DFT results

1. Ti4MnPd15 (space group P4/mmm, No. 123): r²SCAN + spin-orbit coupling magnetic anisotropy constant -0.12 MJ/m³, spin magnetisation 0.18 T